Simulation summary

NiPd2Cu6 (#12) / DFT (r2SCAN) / principal component of the electric field gradient at the nickel site: -2.71 ×10²¹ V/m² / EFG asymmetry parameter η at the Ni site: 0.50 / modulus of the nickel nuclear quadrupole coupling e²Qq/h: 10.6 MHz / Ni NQR frequency ν_NQR (highest line): 5.51 MHz / principal component of the electric field gradient at the palladium site: 2.00 ×10²¹ V/m² / EFG asymmetry parameter η at the Pd site: 0.83
La3Se5 (#193) / r2SCAN+rVV10 / principal component of the electric field gradient at the lanthanum site: 2.83 ×10²¹ V/m² / EFG asymmetry parameter η at the La site: 0.92 / modulus of the lanthanum nuclear quadrupole coupling e²Qq/h: 14.1 MHz / La NQR frequency ν_NQR (highest line): 2.75 MHz